Q: What does r²SCAN give for tetragonal Y4Cu2AuSb8 (I-42m)?
A: The Y 4d orbital occupancy per atom is 2.2, the centre of gravity of the occupied Y 4d states with respect to the Fermi energy is -2.74 eV, the Cu 3d orbital occupancy per atom is 9.8, the centre of gravity of the occupied Cu 3d states with respect to the Fermi energy is -3.18 eV, the Au 5d orbital occupancy per atom is 9.6 and the centre of gravity of the occupied Au 5d states with respect to the Fermi energy is -5.33 eV.

Task: estimate the r²SCAN result for tetragonal Ta4Rh5Sb5 (I-4).
Answer: Sb 5p orbital occupancy per atom 3.5 and occupied Sb 5p band centre relative to the VBM -3.27 eV

Task: estimate the r2SCAN+rVV10 result for monoclinic C12H14N4O4Zn (C2/c).
Answer: Zn 3d orbital occupancy per atom 10, occupied Zn 3d band centre relative to the VBM -3.96 eV, C 2p orbital occupancy per atom 2.7, occupied C 2p band centre relative to the VBM -5.26 eV, O 2p orbital occupancy per atom 4.8 and occupied O 2p band centre relative to the VBM -3.48 eV

Task: estimate the r²SCAN result for cubic La6Sn2C (Fm-3m).
Answer: La 5d orbital occupancy per atom 2.2, centre of gravity of the occupied La 5d states with respect to the Fermi energy -1.72 eV, La 4f orbital occupancy per atom 0.2, centre of gravity of the occupied La 4f states with respect to the Fermi energy -1.48 eV, Sn 5s orbital occupancy per atom 1.4 and centre of gravity of the occupied Sn 5s states with respect to the Fermi energy -7.16 eV

Q: What does r²SCAN give for trigonal AcMnIO6 (P312)?
A: The I 5p orbital occupancy per atom is 1.4, the occupied I 5p band centre relative to the VBM is -8.07 eV, the O 2p orbital occupancy per atom is 4.8 and the occupied O 2p band centre relative to the VBM is -4.35 eV.

Q: What does r2SCAN+U+rVV10 give for monoclinic (VO)2(SeO3)2·5H2O (C2/c)?
A: The V 3d orbital occupancy per atom is 3.0, the occupied V 3d band centre relative to the VBM is -3.19 eV, the H 1s orbital occupancy per atom is 0.4, the occupied H 1s band centre relative to the VBM is -8.11 eV, the Se 4p orbital occupancy per atom is 2.1 and the occupied Se 4p band centre relative to the VBM is -5.85 eV.

Task: estimate the r²SCAN result for orthorhombic SrMnIn4 (Cmcm).
Answer: Mn 3d orbital occupancy per atom 5.5, centre of gravity of the occupied Mn 3d states with respect to the Fermi energy -3.40 eV, In 5s orbital occupancy per atom 1.3, centre of gravity of the occupied In 5s states with respect to the Fermi energy -5.31 eV, In 5p orbital occupancy per atom 2.2 and centre of gravity of the occupied In 5p states with respect to the Fermi energy -2.74 eV

Q: What does r2SCAN+rVV10 give for orthorhombic La2InSe (Cmcm)?
A: The La 5d orbital occupancy per atom is 2.1, the centre of gravity of the occupied La 5d states with respect to the Fermi energy is -2.11 eV, the La 4f orbital occupancy per atom is 0.1, the centre of gravity of the occupied La 4f states with respect to the Fermi energy is -1.88 eV, the In 5s orbital occupancy per atom is 1.1 and the centre of gravity of the occupied In 5s states with respect to the Fermi energy is -5.18 eV.

Task: estimate the r²SCAN result for hexagonal La5Sn3Br (P63/mcm).
Answer: Sn 5p orbital occupancy per atom 3.0, centre of gravity of the occupied Sn 5p states with respect to the Fermi energy -1.49 eV, Br 4p orbital occupancy per atom 5.1 and centre of gravity of the occupied Br 4p states with respect to the Fermi energy -6.00 eV

Q: What does r2SCAN+rVV10 give for monoclinic HgAu2Te2 (C2/m)?
A: The Hg 5d orbital occupancy per atom is 9.9, the occupied Hg 5d band centre relative to the VBM is -7.22 eV, the Au 5d orbital occupancy per atom is 9.7, the occupied Au 5d band centre relative to the VBM is -3.64 eV, the Te 5s orbital occupancy per atom is 1.9 and the occupied Te 5s band centre relative to the VBM is -11.50 eV.

Q: What does r²SCAN give for Fe2HfSn (Fm-3m)?
A: The Sn 5p orbital occupancy per atom is 3.1 and the centre of gravity of the occupied Sn 5p states with respect to the Fermi energy is -3.75 eV.

Task: estimate the r²SCAN result for La2Pt3Ga6 (P-62m).
Answer: Ga 4s orbital occupancy per atom 1.1, centre of gravity of the occupied Ga 4s states with respect to the Fermi energy -6.36 eV, Ga 4p orbital occupancy per atom 2.0 and centre of gravity of the occupied Ga 4p states with respect to the Fermi energy -3.31 eV

Q: What does r²SCAN give for rhombohedral BaPbF6 (R-3)?
A: The F 2p orbital occupancy per atom is 5.6 and the occupied F 2p band centre relative to the VBM is -1.02 eV.

Q: What does r²SCAN give for YNiSb (F-43m)?
A: The Y 4d orbital occupancy per atom is 2.3, the occupied Y 4d band centre relative to the VBM is -2.58 eV, the Ni 3d orbital occupancy per atom is 9.0, the occupied Ni 3d band centre relative to the VBM is -1.76 eV, the Sb 5s orbital occupancy per atom is 1.5 and the occupied Sb 5s band centre relative to the VBM is -9.92 eV.

Q: What does r²SCAN give for Mg14SnSb (P-6m2)?
A: The Sb 5p orbital occupancy per atom is 4.7 and the centre of gravity of the occupied Sb 5p states with respect to the Fermi energy is -3.43 eV.

Task: estimate the r2SCAN+rVV10 result for trigonal Cs3K(TeO3)2 (P-3m1).
Answer: Cs 5p orbital occupancy per atom 5.9, occupied Cs 5p band centre relative to the VBM -6.57 eV, K 3p orbital occupancy per atom 6.0, occupied K 3p band centre relative to the VBM -11.27 eV, Te 5s orbital occupancy per atom 1.2 and occupied Te 5s band centre relative to the VBM -7.97 eV